According to PET-OMAD-S (machine-learned potential), NbWMo2 (P4/mmm) has a lowest Γ-point phonon frequency excluding acoustic modes (imaginary reported as negative) of 145.8 cm-1, an average linear thermal expansion coefficient at 300 K of 5.340 ×10⁻⁶ K⁻¹, a basal-plane linear expansion coefficient α_⊥ at 300 K of 5.267 ×10⁻⁶ K⁻¹, a linear thermal expansion coefficient parallel to the c axis at 300 K of 5.488 ×10⁻⁶ K⁻¹, an average Grüneisen parameter at 300 K of 1.601 and a C_P(T = 300 K) of 93.88 J/(mol K).

At the DFT-r2SCAN level, BaSr3Pd (Pm-3m) shows a lowest Γ-point phonon frequency excluding acoustic modes (imaginary reported as negative) of 43.53 cm-1, an average linear thermal expansion coefficient at 300 K of 14.09 ×10⁻⁶ K⁻¹, an average Grüneisen parameter at 300 K of 0.896, a C_P(T = 300 K) of 127.35 J/(mol K) and a standard entropy at 298.15 K of 266.35 J/(mol K).